| crystal | symmetry | method | result | experiment |
|---|---|---|---|---|
| Mg3In2S6 | R3 | r²SCAN+rVV10 | convex hull distance ΔE$_{hull}$ 78 meV/atom; crystal binding energy relative to isolated atoms 3.87 eV atom⁻¹; D$_{calc}$ 3.07 g/cm^3 | - |
| triclinic MoP$_{4}$O$_{12}$ | P$\bar{1}$ | r²SCAN+U | convex hull distance ΔE$_{hull}$ 17 meV/atom; D$_{calc}$ 3.10 g/cm^3 | MoP4O12 (phase not stated): density 3.28 g/cm³ (powder, 273 K) |
| Ni3(PO4)(P2O7) | P21/c | r²SCAN+U | convex hull distance ΔE$_{hull}$ 69 meV/atom; D$_{calc}$ 3.78 g/cm^3 | - |
| tetragonal BaCaMn$_{2}$O$_{5}$ | P4/mmm | r²SCAN+U | convex hull distance ΔE$_{hull}$ 8 meV/atom; D$_{calc}$ 5.44 g/cm^3 | - |
| triclinic V$_{3}$W(PO$_{4}$)$_{6}$ | P1 | r²SCAN+U | convex hull distance ΔE$_{hull}$ 1 meV/atom; D$_{calc}$ 3.39 g/cm^3 | - |
| trigonal NaMg$_{2}$CoH$_{8}$ | P$\bar{3}$m1 | r²SCAN | convex hull distance ΔE$_{hull}$ 32 meV/atom; crystal binding energy relative to isolated atoms 2.58 eV atom⁻¹; D$_{calc}$ 1.93 g/cm^3 | - |
| monoclinic Sr$_{2}$HfMoO$_{6}$ | P2$_{1}$/c | r²SCAN+U | convex hull distance ΔE$_{hull}$ 7 meV/atom; D$_{calc}$ 6.82 g/cm^3; spin-orbit-corrected formation energy per atom -3.181 eV atom⁻¹ | - |
| orthorhombic AmZrF$_{6}$ | Cmme | r²SCAN | convex hull distance ΔE$_{hull}$ 0.0 meV/atom; crystal binding energy relative to isolated atoms 5.64 eV atom⁻¹; D$_{calc}$ 6.62 g/cm^3; spin-orbit-corrected formation energy per atom -3.954 eV atom⁻¹ | - |
| rhombohedral ordered Cs$_{0.5}$Na$_{0.5}$BaI$_{3}$ | R3 | r²SCAN+rVV10 | convex hull distance ΔE$_{hull}$ 105 meV/atom; crystal binding energy relative to isolated atoms 3.33 eV atom⁻¹; D$_{calc}$ 3.90 g/cm^3; spin-orbit-corrected formation energy per atom -1.806 eV atom⁻¹ | - |
| monoclinic TlIn$_{2}$CrCl$_{6}$ | P2$_{1}$/c | r²SCAN+U+rVV10 | convex hull distance ΔE$_{hull}$ 41 meV/atom; D$_{calc}$ 4.34 g/cm^3; spin-orbit-corrected formation energy per atom -1.154 eV atom⁻¹ | - |
| tetragonal CsPbBrCl$_{2}$ | P4/mbm | r²SCAN+rVV10 | convex hull distance ΔE$_{hull}$ 11 meV/atom; crystal binding energy relative to isolated atoms 3.31 eV atom⁻¹; D$_{calc}$ 4.56 g/cm^3; spin-orbit-corrected formation energy per atom -1.652 eV atom⁻¹ | - |
| C4H3N3O | Pna21 | r²SCAN+rVV10 | convex hull distance ΔE$_{hull}$ 226 meV/atom; crystal binding energy relative to isolated atoms 5.16 eV atom⁻¹; D$_{calc}$ 1.68 g/cm^3 | - |